Simulation summary

La2RuAgZn (P2_1/m, #11), 99Ru Mössbauer parameters by r²SCAN → δ(Ru) relative to metallic Ru 0.06 mm/s, Ru quadrupole interaction eQV_zz -1.19 mm/s, Ru-site V_zz -15.4 ×10²¹ V/m², asymmetry parameter of the electric field gradient at Ru 0.19
Ba5Ru2O10 (C222_1, #20), 99Ru Mössbauer parameters by r²SCAN → δ(Ru) relative to metallic Ru 0.06 mm/s, Ru quadrupole interaction eQV_zz -0.13 mm/s, Ru-site V_zz -1.70 ×10²¹ V/m²
La2Ru2Si2C (C2/m, #12), 99Ru Mössbauer parameters by r²SCAN → δ(Ru) relative to metallic Ru -0.08 mm/s, Ru quadrupole interaction eQV_zz -0.22 mm/s, Ru-site V_zz -2.78 ×10²¹ V/m², asymmetry parameter of the electric field gradient at Ru 0.38
Y2Ru2Si2C (C2/m, #12), 99Ru Mössbauer parameters by r²SCAN → δ(Ru) relative to metallic Ru -0.08 mm/s, Ru quadrupole interaction eQV_zz -0.22 mm/s, Ru-site V_zz -2.90 ×10²¹ V/m², asymmetry parameter of the electric field gradient at Ru 0.78
TaRuRhIr (Pmmm), 99Ru Mössbauer spectrum by r²SCAN → δ(Ru) relative to metallic Ru -0.08 mm/s, Ru quadrupole interaction eQV_zz -0.07 mm/s, Ru-site V_zz -0.89 ×10²¹ V/m², asymmetry parameter of the electric field gradient at Ru 0.94
Ca2Ni3RuGe4 (P-4m2), 99Ru Mössbauer spectrum by r²SCAN → δ(Ru) relative to metallic Ru -0.36 mm/s, Ru quadrupole interaction eQV_zz 0.06 mm/s, Ru-site V_zz 0.76 ×10²¹ V/m², asymmetry parameter of the electric field gradient at Ru 0.00